When CaZrSeO6 (P312) is calculated with r2SCAN, the cell volume V is 116.4 Å³ and the number of formula units Z is 1.
We ran r2SCAN on MgIrCu2 (No. 123) and found that its unit cell volume is 53.11 Å³ and its number of atoms in the cell is 4.
We ran PBEsol on tin monosulfide (SnS) (No. 62) and found that its unit cell volume is 187.2 Å³ and its number of atoms in the cell is 8.
We ran PET-OMat-S (machine-learned potential) on HfScTa4 (No. 216) and found that its cell volume V (Z = 4) is 487.8 Å³.
We ran PET-OMat-S (machine-learned potential) on Tl4As3 (No. 166) and found that its unit cell volume (hexagonal axes, Z = 3) is 579.9 Å³ and its volume per atom is 27.61 Å³.
When YbAgGe (No. 189) is calculated with PBE, the volume of the conventional unit cell is 190.3 Å³, the number of formula units Z is 3 and the volume per atom is 21.15 Å³.
We ran MACE-MPA-0 (machine-learned potential) on BaAlP2O8 (No. 164) and found that its volume of the unit cell is 170.7 Å³, its number of formula units Z is 1 and its volume per atom is 14.23 Å³.
We ran PET-OMat-S (machine-learned potential) on W3MoO12 (No. 25) and found that its unit cell volume is 229.0 Å³ and its number of formula units Z is 1.
We ran r2SCAN+rVV10 on Na2PdCl4 (P4/mmm) and found that its unit cell volume is 161.3 Å³ and its number of atoms in the cell is 7.
When Sr2CaNAs (No. 74) is calculated with BLYP+D3, the cell volume (20 atoms) is 497.9 Å³.
We ran HSE06 on Sr2PtTiO6 (No. 87) and found that its conventional cell volume (20 atoms) is 239.2 Å³ and its volume per atom is 11.96 Å³.
When Bi2Te2Se (No. 166) is calculated with PET-OMat-S+D3(BJ) (machine-learned potential), the unit cell volume (hexagonal axes, Z = 3) is 474.2 Å³ and the volume per atom is 31.62 Å³.